ZrHgRb₂Cl₆ in R3̄, No. 148
functional: r²SCAN+rVV10
mean Bader basin volume (Rb): 29.7 Å³
mean Bader basin volume (Hg): 40.1 Å³
mean Bader basin volume (Zr): 11.6 Å³
mean Bader basin volume (Cl): 32.9 Å³

ordered TlBr₀.₈I₀.₂ in C2/m, No. 12, under biaxial strain of +3% in the (001) plane, other dimensions fixed
functional: GGA-PBEsol
remark: doubtful
hole mass (harmonic mean over directions): 0.404 m_e

MgIn2SnO6 in R3, electrons
functional: r²SCAN + SOC
Seebeck coefficient at 900 K (doping 1e+18 per cm³): -460 μV/K
Seebeck coefficient at 900 K (doping 1e+19 per cm³): -266 μV/K
Seebeck coefficient at 900 K (doping 1e+20 per cm³): -103 μV/K

Cu₂AgNi in P2/m, No. 10
functional: GGA-PBEsol
lattice constant a: 4.455 Å
lattice constant b: 2.649 Å
lattice constant c: 4.473 Å
density: 9.755 g/cm³
mean distance to the nearest neighbour: 2.591 Å
β of the conventional cell: 108.7 °